| formula | space group | method | frequency of the highest polar LO mode [cm⁻¹] |
|---|---|---|---|
| C5H9DyN2O8 | C2221, No. 20 | r2SCAN and r2SCAN+rVV10 | 3481 |
| Ba2CaWO6 | I4/m, No. 87 | DFT-r2SCAN | 719 |
| ZnBe2Se3 | Cc, No. 9 | DFT-r2SCAN | 541 |
| MnInTeO6 | Pc, No. 7 | r2SCAN+U and HSE06 | 781 |
| Ca4RuO6 | R-3c, No. 167 | PBEsol+U | 646 |
| Nb3Sb(PO4)6 | R3, No. 146 | DFT-r2SCAN | 1235 |
| BaGeSiS4 | P21/m, No. 11 | r2SCAN and r2SCAN+rVV10 | 580 |
| C10H8MnO6 | C2/c | r2SCAN+rVV10 and HSE06 | 3208 |
| Sr5O(PO4)3 | P63/m, No. 176 | r2SCAN and HSE06 | 1104 |
| orthorhombic CsPbBr3 | - | r2SCAN and r2SCAN+rVV10 | 155 |
| BaTaNbS6 | P3, No. 143 | r2SCAN and r2SCAN+rVV10 | 406 |
| BaMn2Bi2 | I4/mmm, No. 139 | r2SCAN+rVV10 and HSE06 | 189 |
| In2CrVO6 | R3, No. 146 | r2SCAN+U and HSE06 | 684 |
| CaNiP4O12 | C2/c | r2SCAN+U and HSE06 | 1351 |
| Mg3N2 | Ia-3, No. 206 | DFT-r2SCAN | 677 |
| RbCu2TaTe4 | Ama2, No. 40 | r2SCAN and r2SCAN+rVV10 | 233 |
| Cd2Mn3O8 | C2/m, No. 12 | r2SCAN+U and HSE06 | 718 |
| RbLaS2 | R-3m, No. 166 | r2SCAN and r2SCAN+rVV10 | 286 |